DFT results

Within HSE12s, monoclinic In$_5$Te$_6$ (C2/m) is found to have a unit cell volume of 679.1 Å³, a number of atoms in the cell of 22 and a volume per atom of 30.87 Å³.
Within r2SCAN meta-GGA, hexagonal BaO$_2$ (barium peroxide) (P6$_3$/mmc) is found to have a unit cell volume (6 atoms) of 116.8 Å³.
monoclinic La$_6$Ni$_3$Ag (P2$_1$/m) was studied in r2SCAN meta-GGA, where its unit cell volume equals 574.6 Å³ and its number of formula units Z equals 2.
monoclinic RuIrCo$_2$ (C2/m) was studied in PET-OMat-S (machine-learned potential), where its unit cell volume equals 101.0 Å³ and its number of formula units Z equals 2.
Within rVV10, 1T-Sc$_2$CCl$_2$ (P-3m1) is found to have a unit cell volume of 91.39 Å³, a number of formula units Z of 1 and a volume per atom of 18.28 Å³.
chalcopyrite copper gallium selenide (I-42d) was studied in PET-OMat-S (machine-learned potential), where its unit cell volume (Z = 4) equals 361.9 Å³ and its volume per atom equals 22.62 Å³.
tetragonal SrRh$_4$Si$_4$ (P4$_2$/nmc) was studied in r2SCAN meta-GGA, where its unit cell volume (18 atoms) equals 285.8 Å³.
Within r2SCAN meta-GGA, monoclinic Ge (germanium) (C2/m) is found to have a unit cell volume of 38.44 Å³ and a number of atoms in the cell of 2.